DFT results

r2SCAN run on Pb5Ba3 (#63) finished: energy above hull (E_hull) = 5 meV atom⁻¹, cohesive energy per atom = 3.20 eV/atom, N(EF) = 0.52 per eV per atom, unrenormalised electronic heat capacity coefficient = 9.76 mJ/(mol K²), mass per unit volume = 8.05 g/cm3, spin-orbit-corrected formation energy per atom = -0.715 eV/atom [experiment: density = 8.39 g/cm³ (Pu3Pd5 type, X-ray diffraction)]
r2SCAN+rVV10 run on amorphous Ti61Ta28Nb6Ba5 oxide (remark: a learned potential made the glass) finished: vibrational entropy at 300 K = 2.25 k_B per atom, ZPVE = 72.8 meV atom⁻¹
r2SCAN run on NiCoScSi2 (#119) finished: energy above hull (E_hull) = 1 meV atom⁻¹, cohesive energy per atom = 5.31 eV/atom, N(EF) = 0.42 per eV per atom, unrenormalised electronic heat capacity coefficient = 4.95 mJ/(mol K²), mass per unit volume = 5.32 g/cm3
r2SCAN run on RhNb (#10) finished: energy above hull (E_hull) = 18 meV atom⁻¹, cohesive energy per atom = 6.37 eV/atom, N(EF) = 0.97 per eV per atom, unrenormalised electronic heat capacity coefficient = 4.60 mJ/(mol K²), mass per unit volume = 10.37 g/cm3